First-principles data

Q: What does r2SCAN+rVV10 give for K2NiF4-type Rb₂MgF₄?
A: The unit cell volume is 221.8 Å³ and the number of atoms in the cell is 14.